With r²SCAN+rVV10, we obtain for C$_{12}$H$_{16}$B$_2$Mg (space group P2$_1$/c) an energy above hull of 109 meV/atom, a cohesive energy of 4.75 eV/atom and a density of 1.17 g/cm³.
With r²SCAN+rVV10, we obtain for a-Hf$_{0.67}$Zr$_{0.2}$Si$_{0.13}$O$_2$ (remark: a learned potential made the glass; this method failed its lab check; its conductivities tend to be low) a Allen-Feldman thermal conductivity at 300 K of 0.812 W/(m K) and a thermal diffusivity at 300 K of 0.330 mm²/s.
Calculations on conduction electrons in ordered CaGe$_{0.5}$Si$_{0.5}$N$_2$ (space group I-4) with HSE06+SOC yield a Seebeck coefficient at 600 K (doping 1e+18 per cm³) of -452 μV/K, a Seebeck coefficient at 600 K (doping 1e+19 per cm³) of -259 μV/K, a Seebeck coefficient at 600 K (doping 1e+20 per cm³) of -112 μV/K and a Seebeck coefficient at 600 K (doping 1e+21 per cm³) of -106 μV/K.
Calculations on conduction electrons in ordered Rb$_{0.5}$Li$_{0.5}$BH$_4$ (space group Cmc2$_1$) with r²SCAN+SOC yield a highest power factor over relaxation time (300 K) of 3.8 ×10¹⁰ W/(m K² s), a highest power factor over relaxation time (600 K) of 10 ×10¹⁰ W/(m K² s) and a highest power factor over relaxation time (900 K) of 19 ×10¹⁰ W/(m K² s).
With r²SCAN+rVV10, we obtain for GeSe$_4$U (space group P2/m) a hole density of states mass of 4.5 m_e, an effective density of valence states at 300 K of 2.4e+20 per cm³ and a distance to the next valence band of 0.59 eV.
With r²SCAN+rVV10, we obtain for ordered SnSe$_{0.8}$S$_{0.2}$ (space group I4/mmm) a mean Bader basin volume (Sn) of 23.3 Å³, a mean Bader basin volume (Se) of 29.7 Å³ and a mean Bader basin volume (S) of 27.6 Å³.
Calculations on ordered Zr$_{0.5}$Ti$_{0.5}$GeO$_4$ (space group Immm) with HLE16 yield a mean electronic relative permittivity of 5.107 and a long-wavelength refractive index (mean over directions) of 2.260.
Calculations on ordered In$_{0.6}$Al$_{0.4}$P (space group R-3m) with MACE-MPA-0 (machine-learned potential) yield a volume of 19.0 Å³ per atom.